Calculations on HfZr2TiN4 (F222) with PET-MAD-S 1.6 (machine-learned potential) yield a unit cell volume of 366.6 Å³ and a number of atoms in the cell of 32.
Calculations on BiScAlN3 (P3m1, No. 156) with DFT-r2SCAN yield a unit cell volume (6 atoms) of 72.27 Å³.
With DFT-PBEsol, we obtain for ZrTi3Ni4Sn4 (P-43m, No. 215) a cell volume V of 207.9 Å³ and a number of formula units Z of 1.
With PET-OMAD-S (machine-learned potential), we obtain for MnCo2 (P-3m1, No. 164) a cell volume V of 29.92 Å³, a number of formula units Z of 1 and a volume per atom of 9.972 Å³.
With mBEEF, we obtain for MoSnS4 (I-4) a cell volume V (Z = 2) of 374.9 Å³.
With DFT-r2SCAN, we obtain for C15 ScAl2 (Fd-3m) a conventional cell volume of 431.8 Å³ and a number of formula units Z of 8.
Calculations on BaF2 (P4/nmm, No. 129) with PBE0 yield a unit cell volume (Z = 2) of 110.2 Å³.
With r2SCAN+rVV10, we obtain for C26H20N2O8 (P-1, No. 2) a cell volume (Z = 1) of 518.6 Å³.
Calculations on LaCuSb2O7Cl (P4/mmm, No. 123) with DFT-r2SCAN yield a cell volume of 176.9 Å³ and a number of formula units Z of 1.
With DFT-r2SCAN, we obtain for ZnCd4Se5 (I-4) a volume of the conventional unit cell of 550.6 Å³ and a number of formula units Z of 2.
With r2SCAN+rVV10, we obtain for GeSe (R-3m, No. 166) a unit-cell volume (hexagonal axes, 12 atoms) of 284.3 Å³ and a volume per atom of 23.69 Å³.
Calculations on MnCoFe2Pt4Pd2Ni2 (Pm) with MACE-MPA-0 (machine-learned potential) yield a conventional cell volume of 167.3 Å³ and a number of formula units Z of 1.
Calculations on La2RuLi3 (R-3m, No. 166) with SevenNet-0 (machine-learned potential) yield a cell volume (hexagonal axes, Z = 3) of 384.3 Å³.
Calculations on FrClO4 (Pnma, No. 62) with DFT-r2SCAN yield a unit cell volume (Z = 4) of 492.5 Å³.
Calculations on Y3ScB8 (P6/mmm) with MACE-MPA-0 (machine-learned potential) yield a volume of the conventional unit cell of 137.4 Å³, a number of atoms in the cell of 12 and a volume per atom of 11.45 Å³.
With DFT-PBEsol, we obtain for HfZrTi2S8 (Pm, No. 6) a unit cell volume of 218.5 Å³, a number of formula units Z of 1 and a volume per atom of 18.21 Å³.
With DFT-PBE, we obtain for tetragonal spinel LiZnNbO4 (P4322) a cell volume V (Z = 4) of 319.9 Å³.
With DFT-r2SCAN, we obtain for ScRu2Ge (P4/mmm, No. 123) a unit cell volume (4 atoms) of 58.32 Å³.
Calculations on CuAlTe2 (Pm) with r2SCAN+D3(BJ) yield a unit cell volume of 104.5 Å³ and a number of formula units Z of 1.
Calculations on Na3AgTa2Sb2O12 (R3, No. 146) with DFT-PBE yield a conventional cell volume (hexagonal axes) of 727.3 Å³ and a number of atoms in the cell of 60.
Calculations on Cs2KLiBr4 (P21212, No. 18) with r2SCAN+rVV10 yield a volume of the unit cell (16 atoms) of 568.5 Å³ and a volume per atom of 35.53 Å³.
Calculations on MoW3 (Fm-3m, No. 225) with DFT-PBEsol yield a unit-cell volume of 249.5 Å³, a number of atoms in the cell of 16 and a volume per atom of 15.59 Å³.
With DFT-r2SCAN, we obtain for RuCuAl2 (P4/mmm, No. 123) a conventional cell volume (4 atoms) of 52.12 Å³.
Calculations on Li2Mg22N7F25 (P4/mmm, No. 123) with DFT-r2SCAN yield a cell volume of 591.4 Å³ and a number of formula units Z of 1.